Within r2SCAN, monoclinic Ca₂Ga₂Pt [C2/m] is found to have an average partial charge on calcium by Bader partitioning of 1.37 e, an average partial charge on platinum by Bader partitioning of -1.67 e and an average partial charge on gallium by Bader partitioning of -0.54 e.